Simulation summary

| formula | symmetry | theory | remark | result |
|---|---|---|---|---|
| Mg₃Se₂S | Cc | r2SCAN+rVV10 | - | unit cell volume 595.2 Å³; number of formula units Z 4; volume per atom 24.80 Å³ |
| ottemannite Sn2S3 | Pnma | r2SCANh | - | volume of the unit cell (20 atoms) 497.6 Å³ |
| Sn₃SiO₈ | P3₂21 | r2SCAN | - | volume of the unit cell 560.2 Å³; number of formula units Z 3; volume per atom 15.56 Å³ |
| Sr4SnO6 | R-3c | r2SCAN | - | volume of the unit cell (hexagonal axes) 1021 Å³; number of formula units Z 6; volume per atom 15.47 Å³ |
| 2H-niobium disulphide | - | PBE+D3(BJ) | - | unit cell volume (6 atoms) 112.1 Å³ |
| AuGeAs | P3m1 | PET-OMAD-S (machine-learned potential) | - | conventional cell volume 56.35 Å³; number of atoms in the cell 3 |
| CuAlP₂S₆ | R3 | r2SCAN+rVV10 | - | unit cell volume (hexagonal axes) 593.4 Å³; number of formula units Z 3 |
| Zr₂TiNb₆ | Fmmm | PBEsol | doubtful: it relaxed to a cell whose proportions differ from the given one's by over 8% | volume of the conventional unit cell (Z = 4) 661.6 Å³ |